BeMoO4 (P63mc)
functional: r²SCAN
density: 2.38 g/cm³
energy above competing phases: 11 meV/atom
cohesive energy: 5.83 eV/atom

Li5GeN3 (Pmmn)
functional: r²SCAN+rVV10
density: 3.07 g/cm³
energy above competing phases: 20 meV/atom
cohesive energy: 3.58 eV/atom
experiment: Li5GeN3 (cubic, Ia-3): density 2.95 g/cm³

TlReO4 (P21), nonmagnetic calculation
functional: r²SCAN
density: 6.60 g/cm³
cohesive energy: 5.14 eV/atom
experiment: TlReO4 (phase not stated): density 6.89 g/cm³

Cs5LaTe8 (I-4)
functional: r²SCAN+rVV10
density: 4.63 g/cm³
energy above competing phases: 55 meV/atom
cohesive energy: 3.12 eV/atom

Ru9Zn7Sb8 (Fm-3m)
functional: r²SCAN
density: 9.22 g/cm³
energy above competing phases: -13 meV/atom
cohesive energy: 3.86 eV/atom
states at Fermi level: 0.38 per eV per atom

elpasolite Cs2NaLaCl6 (Fm-3m)
functional: r²SCAN+rVV10
density: 3.29 g/cm³
energy above competing phases: 17 meV/atom
cohesive energy: 4.01 eV/atom
experiment: Cs2NaLaCl6 (elpasolite, Fm-3m): density 3.26 g/cm³ (single crystal, Ce-doped)

MgNi2Sn (Fm-3m)
functional: r²SCAN
density: 7.58 g/cm³
energy above competing phases: 14 meV/atom
cohesive energy: 3.80 eV/atom
states at Fermi level: 0.48 per eV per atom

MgPtIn2 (Cmcm)
functional: r²SCAN
density: 9.00 g/cm³
cohesive energy: 3.59 eV/atom
states at Fermi level: 0.34 per eV per atom

RbGeBr3 (R3m)
functional: r²SCAN+rVV10
density: 3.93 g/cm³
energy above competing phases: 20 meV/atom
cohesive energy: 3.04 eV/atom

Ni2MnF6 (P312)
functional: GGA-PBE
density: 4.47 g/cm³
energy above competing phases: 60 meV/atom
cohesive energy: 4.15 eV/atom

Ta3W2Co3B (P63/mcm)
functional: GGA-PBE
density: 14.70 g/cm³
energy above competing phases: 100 meV/atom
cohesive energy: 7.18 eV/atom
states at Fermi level: 1.01 per eV per atom

NaBSe2 (Pmna)
functional: r²SCAN
density: 3.06 g/cm³
cohesive energy: 3.70 eV/atom